According to r²SCAN, ordered LiTa0.5Nb0.5S2 (space group No. 187) has an effective mass of electrons of 0.62 m₀.